{"formula": "Sr2WO5", "sg": "Pnma", "xc": "r²SCAN", "hole polaron level above the VBM [eV]": 2.45, "self-trapping energy E_ST of a hole [eV]": 1.02}